First-principles data

Task: estimate the r2SCAN+rVV10 result for LuCoI (P-3m1).
Answer: total magnetic moment 1.11 μB/formula unit

Q: What does r²SCAN give for Mg3Ni3MnO8 (R-3m)?
A: The net magnetic moment is 3.0 μB per formula unit.

Task: estimate the r²SCAN result for AgPu2Ru (#123).
Answer: total magnetic moment 10.79 μB/formula unit

Q: What does r2SCAN+rVV10 give for KPbP (R3m)?
A: The magnetic moment is 0.00 μB per formula unit.

Q: What does AM05 give for FeB-type BTi?
A: The total spin moment is 0.00 μB per formula unit.

Task: estimate the optB86b-vdW result for ErI3 (R-3) (remark: 4f moments left out).
Answer: net magnetisation 0.00 μB per formula unit

Q: What does mBEEF give for Ti3RhCo8 (P2/m) (remark: doubtful; another spin order may be lower)?
A: The total magnetic moment is 8.54 μB per formula unit.

Task: estimate the r2SCAN+rVV10 result for BaV2O6 (C2/m).
Answer: total magnetic moment 0.00 μB/formula unit

Q: What does r2SCAN+rVV10 give for CuP4TlZn (#119)?
A: The total spin moment is 0.00 μB/formula unit.

Q: What does HSE06 give for Al3GaN4 (#8)?
A: The net magnetisation per formula unit is 0.00 μ_B.

Q: What does r2SCAN+D4 give for ZrCl2 (R-3) (remark: the magnetic order is undecided)?
A: The total spin moment is 0.3 μB/formula unit.

Q: What does r2SCANh give for KLa2NiO5 (P21/c)?
A: The total magnetic moment is 1.00 μB/formula unit.